Simulation summary

DFT-r2SCAN predicts that Ca<sub>2</sub>Zn<sub>2</sub>Ge (#12) has a reflectance at 450 nm of 51 %, a reflectance at 550 nm of 48 %, a reflectance at 633 nm of 50 % and a reflectance at 650 nm of 51 %.